DFT results

Chevrel phase CaMo6S8 | r²SCAN | intraband plasma frequency: 1.53 eV | RMS Fermi velocity: 1.56 ×10⁵ m/s | bulk resistivity × electron mean free path: 35.7 ×10⁻¹⁶ Ω m² | minimum unscreened plasma frequency: 1.46 eV | ωp,max: 1.66 eV | ρ0λ along the best axis: 29.3 ×10⁻¹⁶ Ω m²
hexagonal Sr3PdGa3Ge2 in P-62m, No. 189 | r²SCAN | wavelength of the reflectance dip: 700 nm | reflectivity at the bottom of the spectral dip: 54 %
orthorhombic Mg3Hf5 in Pmm2, No. 25 | r²SCAN | electron population outside the atomic regions per formula unit: 0.16
monoclinic Ca4AuIn in P2_1/m, No. 11 | r²SCAN | interband part of Im ε(ω) at a photon energy of 3 eV: 4.0 | interband part of Im ε(ω) at a photon energy of 5 eV: 4.4
rhombohedral NaFeO3 in R-3, No. 148 | r2SCAN+U | energy above hull (E_hull): 78 meV/atom | density ρ: 3.81 g/cm^3
CsBe2(BO3)F2 in R32 | r²SCAN | effective mass of electrons: 0.52 m0
rhombohedral La3Pd8Cu in R3m, No. 160 | r²SCAN | ρλ along the worst axis: 51.6 ×10⁻¹⁶ Ω m²
InAlSe3 in Cmc21 | r2SCAN+rVV10 shifted to the HSE06 gap | calculated absorption threshold measured from the band-gap energy: 0.23 eV | direct absorption edge (α = 10 μm⁻¹): 2.92 eV | linear absorption coefficient (direct transitions, 589 nm): 0.14 per μm | maximum theoretical PV efficiency for a 0.5-micrometer-thick absorber (direct absorption only): 16.4 %
orthorhombic Fe2Ir5 in Immm, No. 71 | HSE (remark: not the ground state; doubtful: it includes the strain energy of another functional's geometry) | formation energy from the elements: -0.07 eV per atom
YCo3Si2 in P6/mmm | r²SCAN | R(450 nm): 40 % | R(550 nm): 46 % | R(633 nm): 52 % | R(650 nm): 53 %
(10-10) hexagonal Ba3Fe2WO9 surface in P6_3mc, No. 186 | r2SCAN+U | surface IP: 4.21 eV
monoclinic Sr2TeSeV4O16 in C2/m, No. 12, at a pressure of 4.5 GPa | r²SCAN | a: 15.87 Å | unit cell dimension b: 5.708 Å | unit-cell edge length c: 8.008 Å | density ρ: 4.245 g/cm^3 | avg. NN distance rNN: 1.797 Å | shortest O–X distance (X in the first shell): 1.652 Å